Calculated properties

Within r²SCAN, a (1 0 0) slab of La4As2O3S6 [Iba2, #45] (top layer As (out of AsS), then S, S, S (out of AsS) and La) is found to have an E_surf of 0.55 J m-2.

Within r²SCAN, YCuZnP2 [P3m1, #156] is found to have a calculated bandgap energy of 0.18 eV.

Within r²SCAN+U, Cu2AlCrO4 [P-3m1, #164] (evaluated at temperature T = 300 K) is found to have a third- to second-order force ratio F3/F2 in percent at classical thermal displacements of 14, a four-phonon share of heat-carrying phonon scattering in per cent of 9 and a percentage contribution of tunneling to thermal conductivity of 1.

Cs3NaCu2Cl6 [P-3m1] was studied in r²SCAN+rVV10, where its electric field gradient Vzz at Na equals -0.17 ×10²¹ V/m², its (Vxx − Vyy)/Vzz at the Na site equals 0.00, its Na quadrupolar coupling constant CQ (absolute value) equals 0.427 MHz, its highest-frequency Na NQR line equals 0.213 MHz, its electric field gradient Vzz at Cu equals 15.0 ×10²¹ V/m² and its (Vxx − Vyy)/Vzz at the Cu site equals 0.00.

Within r²SCAN+U, SrMnCr2O8 [P-3m1, #164] is found to have a second-order elastic constant C11 of 115 GPa, a second-order elastic constant C12 of 59.1 GPa, a second-order elastic constant C13 of 43.6 GPa, a second-order elastic constant C33 of 88.0 GPa, a second-order elastic constant C44 of 21.3 GPa and a second-order elastic constant C14 of 13.3 GPa.

Within r²SCAN, Ti5WSn2 [I4/mmm, #139] is found to have a shortest Ti–Ti bond length of 2.78 Å, a dNN(Ti–W) of 2.78 Å and a dNN(Ti–Sn) of 2.90 Å.

Within r²SCAN+U+rVV10 shifted to the HSE06 gap, KTl2MnBr6 [P-1] is found to have a principal refractive index at 589 nm (23° from b) of 1.54, a n(589 nm) at 30° from the a axis of 1.87 and a n at 589 nm along the indicatrix axis 36° from the crystallographic c axis of 1.97.

Within r²SCAN, Ba15Lu15ScIr4O45 [P1, #1] is found to have a theoretical density of 8.39 g/cc, an energy above the convex hull of competing phases of 39 meV per atom and a cohesive energy per atom of 6.32 eV atom⁻¹.

Within LDA, Cd3ZnS2Te2 [Pm, #6] is found to have a calculated max. energy gap near EF of 0.311 eV and a calculated HOMO-LUMO energy gap ΔEHL of 0.311 eV.

Cobalt incorporated on the tantalum sublattice (Co_{Ta}) in Ta2VO6 [P42/mnm, #136] (on 1 of 8 sublattice sites) was studied in HSE06 (remark: not the ground state), where its substitution energy equals 2.99 eV.

CaF2 [Fm-3m, #225] was studied in r²SCAN, where its specific heat at constant volume at 298 K equals 0.835 J/(g K).

YBiO4 [P21/c, #14] was studied in r²SCAN, where its V/N equals 13.4 A^3/atom.

Ca3GeN [Pm-3m] was studied in PBEsol, where its formation enthalpy equals -0.80 eV atom⁻¹.

The inner-shell 3d electrons of Ru atoms in NbRu [P4/mmm, #123] (reference: ruthenium, in space group 194) was studied in r²SCAN, where its Fermi-level-referenced binding energy (BE) equals 279.83 eV, its binding energy shift ΔEB equals -0.17 eV, its core-level shift in the initial-state approximation equals -0.11 eV and its screening correction to the initial-state core-level shift equals -0.05 eV.

δ-NiIn [Pm-3m] was studied in anisotropic Eliashberg theory in r²SCAN, where its Tc (anisotropic Eliashberg, r2SCAN, any SOC correction included) equals 0.4 K.

Within r²SCAN, a neutral interstitial argon atom (Ar_{i}) in RbNaPtF6 [P312, #149] (cell size N_atoms = 27) is found to have a largest displacement of a host atom of 0.126 Å.

Within r²SCAN, NbOBr2 [C2, #5] (remark: signs depend on the cell's orientation) is found to have a SHG coefficient d22 of 25.5 pm/V, a SHG coefficient d23 of -3.72 pm/V, a SHG coefficient d14 of 1.56 pm/V and a SHG coefficient d16 of -1.32 pm/V.

Within PBEsol, ordered In0.25Al0.75As [I4/mmm, #139] is found to have a min. optical phonon freq. at Γ (imag. as negative) of 24.58 cm⁻¹.

A neutral missing sulfur atom (VS) in La2ZrS5 [Pnma, #62] (8d site (0.08, 0.53, 0.67), S-rich conditions) was studied in r²SCAN, where its energy of formation with atoms fixed at their unrelaxed positions equals 3.90 eV.

Within r²SCAN, GeO2 [Ama2, #40] (evaluated at temperature T = 600 K) is found to have a CV per unit volume of 2.26 MJ/(m³ K).

A (1 0 0) slab of LiCa2Si3 [Pnnm, #58] (top layer Li, then Si) was studied in r²SCAN, where its work function φ equals 3.60 eV.

Within r²SCAN+U+rVV10, Cs2KCrCl6 [Fm-3m] is found to have a dNN(Cr–Cl) of 2.35 Å, a dNN(K–Cl) of 2.93 Å and a dNN(Cs–Cl) of 3.75 Å.

Ba3Pd2Zn4 [C2/m] was studied in r²SCAN, where its electric field gradient Vzz at Pd equals 7.06 ×10²¹ V/m², its (Vxx − Vyy)/Vzz at the Pd site equals 0.26, its Pd quadrupolar coupling constant CQ (absolute value) equals 113 MHz and its highest-frequency Pd NQR line equals 33.4 MHz.

Within HSE06, fluorine incorporated on the sulfur sublattice (FS) in AgInTeS [Cc, #9] (remark: further charges may be stable) is found to have a (+/−) CTL above the VBM of 1.09 eV and a (+/−) CTL below the CBM of 0.06 eV.

Within r²SCAN+D3(BJ), the neutral gallium self-interstitial (Ga_{i}) in Ga8Te3SeS4 [P1, #1] (cell size N_atoms = 32) is found to have a largest displacement of a host atom of 0.136 Å.

BaPb2CdBr8 [P2/m, #10] was studied in r²SCAN+rVV10, where its ⟨V_Bader⟩(Ba) equals 28.5 Å³, its ⟨V_Bader⟩(Pb) equals 25.6 Å³, its ⟨V_Bader⟩(Cd) equals 17.3 Å³ and its ⟨V_Bader⟩(Br) equals 40.2 Å³.

A (1 0 -1) slab of AgMnS2 [C2/m, #12] (top layer S, then AgMn) was studied in r²SCAN, where its sphere-integrated magnetic moment of the topmost manganese atoms equals 3.91 μB.

Within r²SCAN, calcite CaCO3 (evaluated at temperature T = 300 K) is found to have an ω at 90% κph accumulation (100 nm grains) of 262 cm⁻¹.

CoIr [P-6m2, #187] was studied in r²SCAN, where its hyperbolic bandwidth equals 0.00 eV and its mean interband ε″ (800–2500 nm) equals 37.

Within r²SCAN with HSE06 band edges, a missing fluorine atom (VF) in LiTaF6 [R-3, #148] is found to have a ZPL for capture of a valence-band hole (initial charge state 0) of 6.74 eV, a Franck–Condon relaxation energy on hole trapping by the 0 charge state of 1.80 eV, an avg. phonon energy (h⁺ capture at q = 0) of 51 meV, a lower limit on the Huang–Rhys factor for hole capture by a center of charge 0 of 35.1, a classical barrier height Eb for nonradiative h⁺ capture at q = 0 of 3.41 eV and a photoluminescence peak energy for radiative recombination of a valence-band hole with the defect in charge state 0 of 4.95 eV.

Within r²SCAN+rVV10, Pm-3m ScAl3(110) on Cmcm NaAlF4(010) (remark: this method failed a lab check: work of separation) is found to have an interface separation energy of 0.41 J m-2.

YRuAl11 [C2/m, #12] was studied in r²SCAN, where its interband ε2 at 3 eV equals 19 and its interband ε2 at 5 eV equals 6.6.